First-principles data

Within r2SCAN+rVV10, C32H22F2N6NiS4 (P-1) is found to have a theoretical min. direct gap of 1.42 eV.